## monoclinic LiScI4 [C2, no. 5]
DFT-PBE results
cell volume (Z = 6): 2454 Å³

## tetragonal BaCa2Ru4Si4 [I4mm, no. 107]
DFT-r2SCAN results
cell volume: 451.7 Å³
number of formula units Z: 2
volume per atom: 20.53 Å³

## orthorhombic Co2PtMn [Pmmm, no. 47]
PET-OMat-S (machine-learned potential) results
remark: not the ground state
cell volume: 47.79 Å³
number of formula units Z: 1

## tetragonal Ta4MoFe3 [I4/mmm, no. 139]
DFT-PBEsol results
cell volume: 463.5 Å³
number of atoms in the cell: 32